La₆AlInN₂ in Fm3̄m, #225 | PET-OMAD-S (machine-learned potential) | arithmetic mean of the Voigt and Reuss shear moduli: 30.60 GPa | Young's modulus (Voigt–Reuss–Hill average): 79.35 GPa | ω_max(Γ) of the simulation cell: 329.9 cm⁻¹ | La₃InN–La₃AlN mixing energy (Pm3̄m endmembers as reference): -0.340 meV atom⁻¹ | VRH Poisson's ratio: 0.297 | polycrystalline longitudinal sound velocity: 4.083 km/s
CrO (chromium(II) oxide) in P4₂/mmc, #131 | HSE | total magnetic moment per atom: 0.0 μB/atom
AlInP₂/SiGe (cation first, ε = −1% in SiGe) | VASP (LAK) (remark: positive if it keeps its carrier in the second material) | valence band offset (VBO): 1.10 eV | conduction-band discontinuity ΔEC: 0.0620 eV
Zn2PoO3Cl2 in P21/m | r2SCAN+rVV10 | minimum optical phonon frequency at q = 0: 31 cm⁻¹ | top of the phonon spectrum at Γ with the LO–TO correction applied: 722 cm⁻¹ | lowest principal static relative permittivity: 8.38
GaAlN₂ in P4/mmm, #123, uniaxial [001] strain of -1% | r²SCAN | average volume per atom: 9 A^3/atom
MgCdZnP₂ in P3m1, #156 | r²SCAN | total magnetic moment per atom: 0.0 μB/atom
Li₂UPd₂ in I4/mmm, #139 | r²SCAN | largest local moment: 2.35 Bohr magnetons | saturation magnetic polarisation Js: 0.00 T | unsigned degree of spin polarisation at EF: 0.0 % | energy by which FM order is favored over the best competing order: -47 meV per magnetic atom
GaBNAs in P-6m2, +0.5% biaxial strain in the (0001) plane | PBE+D3(BJ) | incompressibility: 70 GPa